DFT results

Task: estimate the r²SCAN result for BeMoN₂ (beryllium molybdenum nitride) [P6₃mc, hexagonal].
Answer: electron effective mass in the ab plane 0.67 m0 and m_e* along c 0.53 m0

Task: estimate the r²SCAN result for Bi₂O₃(SeO₄) [P1, triclinic].
Answer: electron effective mass m_e* at 9° from c 4.7 m0, m_e* at 15° from a 11 m0 and m_e* at 12° from the (010) plane normal 38 m0

Task: estimate the r2SCAN+rVV10 result for K₅CoO₂S [P4/mmm, tetragonal].
Answer: electron effective mass in the ab plane 0.77 m0 and m_e* along c 1.7 m0

Q: What does r2SCAN+rVV10 give for BaLaAuTeSe2 [Cmcm]?
A: The electron effective mass along a is 0.50 m0, the m_e* along c is 1.2 m0 and the electron effective mass along the b axis is 1.3 m0.

Q: What does r2SCAN+U give for Y₂ZnMnO₆ (yttrium zinc manganese oxide) [P2₁/c, monoclinic]?
A: The electron effective mass along the b axis is 1.6 m0, the electron effective mass at 4° from the normal to the ab plane is 2.0 m0 and the m_e* at 4° from a is 2.8 m0.

Q: What does r²SCAN give for Sr₂CdZnO₂Se₂ [P3m1, trigonal]?
A: The electron effective mass in the ab plane is 0.20 m0 and the m_e* along c is 0.32 m0.

Q: What does r2SCAN+rVV10 give for Tl2InGaI4 [P2/m]?
A: The electron effective mass along [101] is 0.28 m0, the electron effective mass along the b axis is 0.32 m0 and the electron effective mass along [10−1] is 0.34 m0.

Task: estimate the r²SCAN result for LiNH₂SO₃ [Pca2₁, orthorhombic].
Answer: electron effective mass along the b axis 0.58 m0, m_e* along c 0.59 m0 and electron effective mass along a 0.60 m0

Q: What does r2SCAN+U give for V₂O₃F₃ [P1, triclinic]?
A: The m_e* at 3° from [101] is 2.4 m0, the m_e* at 21° from [01−1] is 3.0 m0 and the m_e* at 23° from [1−10] is 3.4 m0.

Task: estimate the r²SCAN result for Cr₂RuSe₄ (chromium ruthenium selenide) [P-1, triclinic].
Answer: m_e* at 8° from [01−1] 2.5 m0, m_e* (20° from a*) 5.3 m0 and m_e* at 16° from [1−1−1] 7.6 m0

Task: estimate the r2SCAN+rVV10 result for RbCuUSe3 [Cmcm].
Answer: m_e* along c 1.2 m0 and electron effective mass along a 5.9 m0

Task: estimate the r2SCAN+rVV10 result for ZnBr₂·2H₂O [Immm, orthorhombic].
Answer: electron effective mass along a 0.36 m0, electron effective mass along the b axis 0.38 m0 and m_e* along c 0.39 m0

Task: estimate the r2SCAN+rVV10 result for NaBeInBr₄ (sodium beryllium indium bromide) [P2₁/m, monoclinic].
Answer: electron effective mass at 2° from the normal to the ab plane 0.57 m0, electron effective mass along the b axis 0.84 m0 and m_e* at 2° from a 1.1 m0

Q: What does r2SCAN+rVV10 give for C₅H₆BrClN₄ [C2/c, monoclinic]?
A: The electron effective mass at 17° from the normal to the ab plane is 7.5 m0 and the electron effective mass along the b axis is 42 m0.

Q: What does r2SCAN+U give for SrV(AsO4)2 [C2/m]?
A: The m_e* at 2° from a is 5.0 m0, the electron effective mass along the b axis is 7.3 m0 and the electron effective mass at 2° from the normal to the ab plane is 39 m0.

Q: What does r2SCAN+U+rVV10 give for NaHgCrCl₆ (sodium mercury chromium chloride) [P-31c, trigonal]?
A: The electron effective mass in the ab plane is 17 m0 and the m_e* along c is 10 m0.

Task: estimate the r²SCAN result for NaYIn₄S₈ (sodium yttrium indium sulfide) [R3m, rhombohedral].
Answer: electron effective mass in the ab plane 0.18 m0 and m_e* along c 0.14 m0

Q: What does r2SCAN+rVV10 give for TlGeCl₃ [P2₁/m, monoclinic]?
A: The m_e* at 3° from a is 0.54 m0, the electron effective mass along the b axis is 0.97 m0 and the electron effective mass at 3° from the normal to the ab plane is 12 m0.

Task: estimate the r2SCAN+U result for MnV₂O₄ (manganese vanadium oxide) [P2₁/c, monoclinic].
Answer: m_e* at 15° from a 9.0 m0, electron effective mass along the b axis 17 m0 and electron effective mass at 15° from the normal to the ab plane 24 m0

Q: What does r²SCAN give for weberite-type Y₃TaO₇ [C222₁, orthorhombic]?
A: The m_e* along c is 0.83 m0, the electron effective mass along the b axis is 2.3 m0 and the electron effective mass along a is 3.8 m0.

Q: What does r2SCAN+U give for Co₂As₂O₇ [Cm, monoclinic]?
A: The m_e* at 14° from [10−1] is 0.36 m0, the electron effective mass along the b axis is 0.41 m0 and the m_e* at 4° from [101] is 0.42 m0.

Task: estimate the r2SCAN+U result for Sr2MnAlO5 [Ima2].
Answer: electron effective mass along the b axis 0.38 m0 and m_e* along c 0.45 m0

Q: What does r2SCAN+rVV10 give for KSr₂AcSe₄ (potassium strontium actinium selenide) [P2/m, monoclinic]?
A: The electron effective mass along the b axis is 0.33 m0, the electron effective mass along [101] is 0.33 m0 and the electron effective mass along [10−1] is 3.0 m0.

Q: What does r²SCAN give for KCuO (potassium copper oxide) [I4/mmm, tetragonal]?
A: The electron effective mass in the ab plane is 0.48 m0 and the m_e* along c is 5.0 m0.

Q: What does r2SCAN+U give for TlUCl₄ (thallium uranium chloride) [C2/c, monoclinic]?
A: The m_e* along c is 0.11 m0.

Q: What does r2SCAN+U give for Mg₅MnO₆ (magnesium manganese oxide) [C2/m, monoclinic]?
A: The electron effective mass along the b axis is 0.36 m0 and the effective electron mass m*_e (⊥ to that direction) is 0.37 m0.

Task: estimate the r2SCAN+rVV10 result for CsNaYCl₅ (cesium sodium yttrium chloride) [C2/c, monoclinic].
Answer: m_e* along c 0.79 m0, electron effective mass perpendicular to the bc plane 6.2 m0 and electron effective mass along the b axis 26 m0

Task: estimate the r²SCAN result for Ca₇RuN₆ (calcium ruthenium nitride) [Pbcn, orthorhombic].
Answer: electron effective mass along a 2.4 m0, m_e* along c 2.5 m0 and electron effective mass along the b axis 7.3 m0

Task: estimate the r²SCAN result for Ca₂YNpN₄ (calcium yttrium neptunium nitride) [P2/m, monoclinic].
Answer: m_e* at 9° from a 1.0 m0, electron effective mass along the b axis 1.4 m0 and electron effective mass at 9° from the normal to the ab plane 2.7 m0

Q: What does r²SCAN give for MgPH [C2]?
A: The m_e* at 11° from a is 0.39 m0, the electron effective mass along the b axis is 0.41 m0 and the electron effective mass at 11° from the normal to the ab plane is 1.2 m0.

Task: estimate the r²SCAN result for Li₆RuN₄ (lithium ruthenium nitride) [P4₂/nmc, tetragonal].
Answer: electron effective mass in the ab plane 3.5 m0 and m_e* along c 2.6 m0

Q: What does r2SCAN+rVV10 give for Sb₄(P₂Se₆)₃ [P2₁/c, monoclinic]?
A: The electron effective mass along the b axis is 0.58 m0, the m_e* at 9° from a is 1.0 m0 and the electron effective mass at 9° from the normal to the ab plane is 6.5 m0.